Computed values

When AlInBeTe₂Se₂ [C2, No. 5] is calculated with PBEsol, the volume of the conventional unit cell (14 atoms) is 374.7 Å³.
When MgZnS2 [R3m] is calculated with r2SCAN, the unit cell volume (hexagonal axes) is 252.5 Å³, the number of formula units Z is 3 and the volume per atom is 21.04 Å³.
When Bi₄Mg₄Na₂KCs [I4mm, No. 107] is calculated with HSE06, the unit cell volume (24 atoms) is 827.8 Å³ and the volume per atom is 34.49 Å³.
When Co₉Ge₂Si [Immm, No. 71] is calculated with r2SCAN, the unit cell volume (24 atoms) is 266.9 Å³ and the volume per atom is 11.12 Å³.
When NiIrGeSi [Pmc2₁, No. 26] is calculated with LDA, the conventional cell volume is 107.7 Å³ and the number of atoms in the cell is 8.
When Ni₃VZrSc [R3m, No. 160] is calculated with r2SCAN, the unit-cell volume (hexagonal axes) is 258.5 Å³ and the number of atoms in the cell is 18.
We ran r2SCAN+U on Ni₂K₃F₈ [Pmma, No. 51] and found that its conventional cell volume (Z = 2) is 382.5 Å³.
When In₄AuEu [Cmcm, No. 63] is calculated with PBE+U, the cell volume (Z = 4) is 627.8 Å³.
We ran r2SCAN on CuMo [P4/nmm, No. 129] and found that its unit-cell volume (4 atoms) is 55.67 Å³.
When RuIrAu2 [I-4m2] is calculated with LDA, the unit cell volume (Z = 2) is 120.4 Å³ and the volume per atom is 15.05 Å³.
We ran r2SCAN+rVV10 on In₂SeS₂ [R3̄m, No. 166] and found that its volume of the unit cell (hexagonal axes, Z = 3) is 350.1 Å³.
When Sn₅C₄Ge [I4̄, No. 82] is calculated with PBEsol, the conventional cell volume is 358.9 Å³, the number of formula units Z is 2 and the volume per atom is 17.95 Å³.